compound & symmetry & case & theory & formation energy E_f of the defect with charge +2 for a Fermi level at the top of the valence band [eV] & formation energy E_f of the defect with charge +1 for a Fermi level at the top of the valence band [eV] & formation energy E_f of the defect with charge 0 for a Fermi level at the top of the valence band [eV] & formation energy E_f of the defect with charge -1 for a Fermi level at the top of the valence band [eV] & formation energy E_f of the defect with charge -2 for a Fermi level at the top of the valence band [eV] \\
\hline
ordered ZnTe₀.₁₂₅Se₀.₈₇₅ & F4̄3m & antisite Se on the Zn sublattice, site 16e at 0.13 0.13 0.13, in the growth that favours it most & r2SCAN with HSE06 band edges & 1.88 & 2.10 & 2.59 & 4.31 & 6.04 \\